Calculations on ScZn3 intermetallic in Fm-3m with r2SCAN yield an energy above hull (E_hull) of 46 meV/atom, a crystal binding energy relative to isolated atoms of 2.42 eV atom⁻¹, a DOS at E_F of 0.29 per eV per atom, a γ_band of 2.68 mJ/(mol K²) and a mass density of 6.40 g cm⁻³.

Calculations on BaPd4Bi2 intermetallic in I4/mcm with r2SCAN yield an energy above hull (E_hull) of 13 meV/atom, a crystal binding energy relative to isolated atoms of 3.80 eV atom⁻¹, a DOS at E_F of 0.56 per eV per atom, a γ_band of 9.24 mJ/(mol K²), a mass density of 10.38 g cm⁻³ and a ΔH_f (incl. SOC) of -0.468 eV atom⁻¹.

With PET-OMAD-S (machine-learned potential), we obtain for GaAlO3 in R-3 a lowest zone-center optical phonon frequency (negative if imaginary) of 176.5 cm^-1, an orientation-averaged linear thermal expansion coefficient α_L(300 K) of 7.070 ppm/K, a CTE perpendicular to c at 300 K of 4.753 ppm/K, a linear thermal expansion coefficient parallel to the c axis at 300 K of 11.70 ppm/K, an average Grüneisen parameter at 300 K of 1.488 and a C_p at 300 K of 88.60 J/(mol K).

With r2SCAN, we obtain for Ti9InGa2 in P4/mmm an energy above hull (E_hull) of 19 meV/atom, a crystal binding energy relative to isolated atoms of 4.46 eV atom⁻¹, a DOS at E_F of 0.84 per eV per atom, a γ_band of 23.6 mJ/(mol K²) and a mass density of 5.63 g cm⁻³.

Calculations on the barium nickel iridium oxide Ba3NiIr2O9 in P6_3/mmc with r2SCAN+U yield a vibrational entropy S_vib at T = 50 K of 36 J/(mol K), a vibrational entropy S_vib at T = 100 K of 118 J/(mol K), a vibrational entropy S_vib at T = 200 K of 267 J/(mol K), a vibrational entropy S_vib at T = 298 K of 381 J/(mol K), a vibrational entropy S_vib at T = 600 K of 616 J/(mol K) and a vibrational entropy S_vib at T = 1000 K of 802 J/(mol K).

Calculations on AgCrO2F2 in P2_1/m with r2SCAN+U yield a vibrational entropy S_vib at T = 50 K of 16.8 J/(mol K), a vibrational entropy S_vib at T = 100 K of 46.8 J/(mol K), a vibrational entropy S_vib at T = 200 K of 103.2 J/(mol K), a vibrational entropy S_vib at T = 298 K of 148.2 J/(mol K), a vibrational entropy S_vib at T = 600 K of 240.6 J/(mol K) and a vibrational entropy S_vib at T = 1000 K of 314.4 J/(mol K).

With PBEsol+DMFT, we obtain for AgCo4 in I4/m an electronic specific heat coefficient of 104.55 mJ/(mol K²).

With r2SCAN, we obtain for MnNi2 intermetallic in Cmcm an energy above hull (E_hull) of 69 meV/atom, a crystal binding energy relative to isolated atoms of 4.34 eV atom⁻¹, a DOS at E_F of 0.55 per eV per atom, a γ_band of 3.93 mJ/(mol K²) and a mass density of 8.25 g cm⁻³.

Calculations on Ti2NbAl2 intermetallic in P2_1/m with PET-OMat, harmonic, on a structure that the potential relaxed and DFT didn't yield a first phononic band gap edge ratio from a machine-learned interatomic potential (upper/lower, 1 when there is no gap) of 1, a zero-point energy from a machine-learned potential of 40.6 meV/atom and a vibrational entropy at 298 K from a machine-learning potential of 134.0 J/(mol K).

With r2SCAN, we obtain for baghdadite (Ca3ZrSi2O9) a constant-volume heat capacity at 50 K of 36 J/(mol K), a constant-volume heat capacity at 100 K of 110 J/(mol K), a constant-volume heat capacity at 200 K of 213 J/(mol K), a constant-volume heat capacity at 298 K of 268 J/(mol K), a constant-volume heat capacity at 600 K of 336 J/(mol K) and a constant-volume heat capacity at 1000 K of 358 J/(mol K).

Calculations on Ti2InC MAX phase with PBEsol+DMFT yield an electronic specific heat coefficient of 3.132 mJ/(mol K²).

With r2SCAN, we obtain for TiW5 in Cmmm an energy above hull (E_hull) of 0.0 meV/atom, a crystal binding energy relative to isolated atoms of 7.50 eV atom⁻¹, a DOS at E_F of 0.44 per eV per atom, a γ_band of 6.18 mJ/(mol K²), a mass density of 16.94 g cm⁻³ and a ΔH_f (incl. SOC) of -0.064 eV atom⁻¹.

With PBEsol, we obtain for the hafnium zirconium titanium nitride HfZr2TiN4 in Pmmm a lowest zone-center optical phonon frequency (negative if imaginary) of 119.2 cm^-1, an orientation-averaged linear thermal expansion coefficient α_L(300 K) of 6.437 ppm/K, an average Grüneisen parameter at 300 K of 1.802, a C_p at 300 K of 158.96 J/(mol K) and an entropy at 298.15 K of 153.68 J/(mol K).

Calculations on Ti2Zn5Al intermetallic in Pbam with r2SCAN yield an energy above hull (E_hull) of 0.0 meV/atom, a crystal binding energy relative to isolated atoms of 2.83 eV atom⁻¹, a DOS at E_F of 0.48 per eV per atom, a γ_band of 9.12 mJ/(mol K²) and a mass density of 6.37 g cm⁻³.

With harmonic phonons in HSE06 (as a correction to r2SCAN's), we obtain for Cu2ZnGeTeS3 in Cm a vibrational contribution to the entropy at T = 298 K at the HSE06 level of 264.8 J/(mol K), a heat capacity at 298 K in the harmonic approximation (HSE06) of 184.0 J/(mol K), an ω_upper/ω_lower of the lowest phonon gap (HSE06, 1 if none) of 1.21, a highest zone-centre mode wavenumber from HSE06 neglecting LO/TO splitting of 370 cm^-1, a largest imaginary phonon frequency (HSE06, given as negative, 0 if none) of 0 cm^-1 and a HSE06 frequency of the softest zone-centre optic mode (negative when imaginary) of 72 cm^-1.

With PBEsol+DMFT, we obtain for the (11-20) surface of NiAl6 in R-3 (11.0 Å film) an electronic specific heat coefficient of 6.804 mJ/(mol K²).

Calculations on the silver gold antimonide AgAu4Sb in Cmmm with r2SCAN yield an energy above hull (E_hull) of 105 meV/atom, a crystal binding energy relative to isolated atoms of 3.13 eV atom⁻¹, a DOS at E_F of 0.32 per eV per atom, a γ_band of 4.50 mJ/(mol K²), a mass density of 14.92 g cm⁻³ and a ΔH_f (incl. SOC) of 0.064 eV atom⁻¹.

Calculations on the (110) surface of Ta2NbWC4 in P4mm (4.4 Å film) with PBEsol+DMFT yield an electronic specific heat coefficient of 7.704 mJ/(mol K²).

With r2SCAN, we obtain for Co-substituted Ag3Sn (4 of 18 Ag sites) (remark: it fails the test of stability) an excess volume relative to the pure elements of -5.19 %, a formation energy relative to the pure elements of 0.119 eV/atom and a formation energy relative to competing phases of 0.13 eV/atom.

With r2SCAN, we obtain for the cerium thorium sulfide Ce5ThS6 in C2/m an energy above hull (E_hull) of 6 meV/atom, a crystal binding energy relative to isolated atoms of 5.92 eV atom⁻¹, a DOS at E_F of 0.80 per eV per atom, a γ_band of 22.7 mJ/(mol K²), a mass density of 6.45 g cm⁻³ and a ΔH_f (incl. SOC) of -2.286 eV atom⁻¹.

With r2SCAN, we obtain for V3Fe2 intermetallic in P4/mmm an energy above hull (E_hull) of 34 meV/atom, a crystal binding energy relative to isolated atoms of 4.74 eV atom⁻¹, a DOS at E_F of 0.79 per eV per atom, a γ_band of 9.35 mJ/(mol K²) and a mass density of 6.90 g cm⁻³.

Calculations on MnNi4Cu in P21/m with r2SCAN yield an energy above hull (E_hull) of 63 meV/atom, a crystal binding energy relative to isolated atoms of 4.36 eV atom⁻¹, a DOS at E_F of 0.70 per eV per atom, a γ_band of 9.84 mJ/(mol K²) and a mass density of 8.78 g cm⁻³.

Calculations on a-Ge20Si14Sb20Te46 with r2SCAN+rVV10 (remark: a learned potential made the glass) yield a lattice vibrational entropy at 300 K of 5.23 k_B per atom and an energy of zero-point motion of 25.2 meV/atom.

Calculations on Pd9In2Ga intermetallic in P4/mmm with r2SCAN yield an energy above hull (E_hull) of 43 meV/atom, a crystal binding energy relative to isolated atoms of 4.17 eV atom⁻¹, a DOS at E_F of 0.76 per eV per atom, a γ_band of 21.4 mJ/(mol K²) and a mass density of 11.19 g cm⁻³.

With PBEsol+DMFT, we obtain for a (100) slab of titanium tantalum antimonide TiTaSb in I4/mmm (4.0 Å thick layer) an electronic specific heat coefficient of 6.252 mJ/(mol K²).

With r2SCAN, we obtain for Fe76B9P15 metallic glass (remark: a learned potential made the glass) a lattice vibrational entropy at 300 K of 3.15 k_B per atom and an energy of zero-point motion of 44.9 meV/atom.

With r2SCAN, we obtain for TiCu8 in I4/mmm an energy above hull (E_hull) of 78 meV/atom, a crystal binding energy relative to isolated atoms of 3.95 eV atom⁻¹, a DOS at E_F of 0.73 per eV per atom, a γ_band of 15.39 mJ/(mol K²) and a mass density of 8.52 g cm⁻³.

Calculations on Ir2Te3 in Pbcn with r2SCAN yield an energy above hull (E_hull) of 48 meV/atom, a crystal binding energy relative to isolated atoms of 4.47 eV atom⁻¹, a DOS at E_F of 0.07 per eV per atom, a γ_band of 0.80 mJ/(mol K²), a mass density of 11.33 g cm⁻³ and a ΔH_f (incl. SOC) of -0.237 eV atom⁻¹.

With r2SCAN+rVV10, we obtain for the mercury tin selenide HgSn4Se8 in R-3m an energy above hull (E_hull) of 28 meV/atom, a crystal binding energy relative to isolated atoms of 3.18 eV atom⁻¹, a DOS at E_F of 0.24 per eV per atom, a γ_band of 7.4 mJ/(mol K²), a mass density of 6.26 g cm⁻³ and a ΔH_f (incl. SOC) of -0.387 eV atom⁻¹.

Calculations on CaPd4Sn12 intermetallic in Im-3 with r2SCAN yield an energy above hull (E_hull) of 55 meV/atom, a crystal binding energy relative to isolated atoms of 3.68 eV atom⁻¹, a DOS at E_F of 0.45 per eV per atom, a γ_band of 18.0 mJ/(mol K²), a mass density of 7.42 g cm⁻³ and a ΔH_f (incl. SOC) of -0.287 eV atom⁻¹.

Calculations on La5Ni2Au5 intermetallic in C2/m with r2SCAN yield an energy above hull (E_hull) of 43 meV/atom, a crystal binding energy relative to isolated atoms of 4.56 eV atom⁻¹, a DOS at E_F of 0.64 per eV per atom, a γ_band of 18.2 mJ/(mol K²), a mass density of 10.08 g cm⁻³ and a ΔH_f (incl. SOC) of -0.743 eV atom⁻¹.

Calculations on Zr2Rh2Cu2InAl in P-4m2 with r2SCAN yield an energy above hull (E_hull) of 72 meV/atom, a crystal binding energy relative to isolated atoms of 5.10 eV atom⁻¹, a DOS at E_F of 0.64 per eV per atom, a γ_band of 12.16 mJ/(mol K²) and a mass density of 8.47 g cm⁻³.